Computed values

Crystal & Space group & Theory & Mobility of holes at 600 K by AMSET [cm²/(V s)] & Peak power factor with holes at 600 K by AMSET [μW/(cm K²)] & Seebeck coefficient with 10¹⁹ holes per cm³ at 600 K by AMSET [μV/K] & Peak figure of merit with holes at 600 K for an assumed lattice & Mobility of holes at 600 K by AMSET along the second-best axis [cm²/(V s)] & Rate at which polar phonons scatter holes in the pure crystal at 600 K [per ps] \\
\hline
ordered CuInTe1.5S0.5 & C2, #5 & AMSET without the carriers' screening of phonons (r2SCAN's bands fitted to HSE06's, with spin-orbit coupling) & 57 & 22.2 & 359 & 0.74 & 54 & 49.7 \\
Li2MgSiS4 & Pmn21, #31 & AMSET without the carriers' screening of phonons (r2SCAN's bands fitted to HSE06's, with spin-orbit coupling) & 2 & 2.4 & 499 & 0.14 & 1 & 416.3 \\
MgTe & F-43m & AMSET without the carriers' screening of phonons (r2SCAN's bands fitted to HSE06's, with spin-orbit coupling) & 8 & 8.4 & 440 & 0.36 & 8 & 193.8 \\